First-principles data

CHGNet 0.3.0 (machine-learned potential) run on W2BaK2O8 [R-3m] finished: cell volume (hexagonal axes, Z = 3) = 733.8 Å³
HSE run on Ag2BaS2 [P-3m1] finished: cell volume (5 atoms) = 121.2 Å³